Calculated properties

NbMo₂Ru₃ (space group P-6m2, #187) | DFT-PBEsol | V/N 14.6 Å³/atom
Al₂PSb (space group R3m, #160), +2.25% strain along the [0001] axis, no transverse cell relaxation | hybrid DFT (HSE06) | computed E_gap 0.98 eV
chalcopyrite BeSiAs₂ (space group I-42d, #122), temperature: 300, grain: 50, mass of: Be, mass: 65.0 | Boltzmann equation in r2SCAN, with Be's mass set to 65 | average lattice thermal conductivity at 300 K for a grain size of 50 nm (BTE, r2SCAN, atomic mass of one element modified) 11.60 W m-1 K-1
Zr₂MoSi₂ (space group P4/mbm, #127) | BEEF-vdW | reflectance at 589 nm 54.52 % | n(589 nm) 3.716 | extinction coefficient k at 589 nm 3.231 | n(193 nm) 2.242 | extinction coefficient k at 193 nm 2.552